Task: estimate the r2SCAN+rVV10 shifted to the HSE06 gap result for Bi2OSe2 [P4/nmm, tetragonal].
Answer: refractive index at 589 nm (across c) 4.44 and refractive index at 589 nm (along c) 3.68

Q: What does r2SCAN give for cubic TiS2?
A: The mean voltage with Li down to 0.05 V is 1.14 V, the capacity for Li down to 0.05 V is 957 mAh/g and the change of volume with Li down to 0.05 V is 84 %.

Task: estimate the r2SCAN+rVV10 result for the (001) facet of CuVO4 [Imma, orthorhombic] (terminated by 2 O, with V beneath, from the bulk band edges).
Answer: surface electron affinity 7.4 eV

Q: What does r2SCAN+rVV10 give for the (001) facet of Cu2BeSiTe4 [I-42m, tetragonal] (terminated by half a layer of Cu, with 2 Te beneath)?
A: The tensile surface stress averaged over directions is -0.3 N/m.

Q: What does r2SCAN give for Sc3SiS2 [Immm, orthorhombic]?
A: The electron phonon coupling lambda is 0.23, the three lowest branches share of lambda is 16 %, the superconducting temperature is 0.00 K, the superconducting temperature anisotropic is 0.00 K, the Sommerfeld coefficient with phonon enhancement is 5.0 mJ/(K² mol of formula units) and the states of both spins at Fermi level is 0.29 per eV per atom.

Task: estimate the HSE06 result for La2Ir2Ni [Immm, orthorhombic] (ε_biax = +4.5% in the (001) plane).
Answer: lowest optical phonon at the zone centre (negative if imaginary) 53.70 cm⁻¹

Task: estimate the r2SCAN result for Dion–Jacobson RbNdTa2O7 [P4/mmm, tetragonal].
Answer: mean Bader basin volume (Rb) 27.8 Å³, mean Bader basin volume (Nd) 15.8 Å³, mean Bader basin volume (Ta) 9.4 Å³ and mean Bader basin volume (O) 14.9 Å³

Q: What does PBEsol give for ordered ZnSe0.4Te0.6 [I-4m2, tetragonal]?
A: The lowest optical phonon at the zone centre (negative if imaginary) is 43.14 cm⁻¹.